Computed values

When orthorhombic Fe5Co2Pd2Pt intermetallic in Amm2, #38 is calculated with SCAN (remark: another spin order may be lower), the total magnetic moment is 19.91 μB/formula unit.
We ran r²SCAN on orthorhombic NaNb8O14 (sodium niobium oxide) in Pbam, #55 (remark: the magnetic order is undecided) and found that its magnetic moment is 1.00 μB per formula unit.
When monoclinic Mg2Sc2Te5 (magnesium scandium telluride) in C2/m, #12 is calculated with r2SCAN+rVV10, the magnetic moment per formula unit is 0.00 μB.
We ran r²SCAN on LiNb(BO3)2 in R-3 and found that its magnetic moment is 0.00 μB/formula unit.
When tetragonal B2GeMnV4 in I4/mcm, #140 is calculated with GGA-PBE, the magnetic moment is 0.00 μB per formula unit.
When cubic ScZr6TaN8 (scandium zirconium tantalum nitride) in Fm-3m, #225 is calculated with GGA-PBEsol, the magnetic moment per formula unit is 0.00 μB.
When orthorhombic La4Ni3Sn8 intermetallic in Pmm2, #25 is calculated with GGA-PBE, the net magnetic moment is 0.00 μB per formula unit.
When SrGa2Ge2 in P-3m1 is calculated with r²SCAN, the magnetic moment per formula unit is 0.00 μB.
When tetragonal ScMgAg intermetallic in I4mm, #107 is calculated with r²SCAN, the total spin moment is 0.00 μB per formula unit.
We ran r2SCAN+rVV10 on monoclinic Lu4N2Se3 in C2/m, #12 and found that its total magnetic moment per formula unit is 0.00 μB.
We ran HSE06 on rhombohedral Cu6Hg3S12Sb4 in R3, #146 and found that its net magnetic moment is 0.00 μB/formula unit.
When rhombohedral B2Ba2CdO6 in R-3m, #166 is calculated with HSE06, the magnetic moment is 0.00 μB/formula unit.
When cubic Mn8V3CrIr4 intermetallic in Pm-3m, #221 is calculated with GGA-PBEsol (remark: doubtful; another spin order may be lower), the magnetic moment per formula unit is 16.96 μB.
We ran r2SCAN+rVV10 on trigonal InPoTl in P-3m1, #164 and found that its net magnetic moment is 0.00 μB per formula unit.
When monoclinic Ga24HfO48Si5 in P2/m, #10 is calculated with r2SCANh, the magnetic moment is 0.00 μB/formula unit.
We ran r²SCAN on Rh3Ni5 in Cmmm (remark: doubtful) and found that its net magnetic moment per f.u. is 6.97 Bohr magnetons.
We ran r²SCAN on monoclinic TaO (tantalum oxide) in C2/m, #12 and found that its net moment is 0.00 μB/formula unit.
When hexagonal RbMgP (rubidium magnesium phosphide) in P6_3/mmc, #194 is calculated with GGA-PBE, the total spin moment is 0.00 μB per formula unit.
When monoclinic Li3Ni2PdO6 (lithium nickel palladium oxide) in C2/m, #12 is calculated with r2SCAN+U, the total magnetic moment is 0.00 μB/formula unit.
When rhombohedral BiFeO3 in R3c, #161 is calculated with DD-PBE0, the net magnetic moment per f.u. is 0.00 Bohr magnetons.
When monoclinic Cu2HgRuSe4 (copper mercury ruthenium selenide) in P2_1/c, #14 is calculated with r2SCAN+rVV10, the total magnetic moment is 0.00 μB per formula unit.
We ran r2SCAN+U on orthorhombic CuMg30ZnO32 (copper magnesium zinc oxide) in Pmmm, #47 and found that its net moment per formula unit is 1.00 μB.
We ran GGA-PBEsol on orthorhombic Mn2Fe4CoNi5 intermetallic in Pmm2, #25 (remark: another spin order may be lower) and found that its net magnetic moment per f.u. is 14.71 Bohr magnetons.
When K2ReF6 in P-3m1 is calculated with OFR2 (remark: other calculations of this phase find no net moment), the net moment is 3.00 μB/formula unit.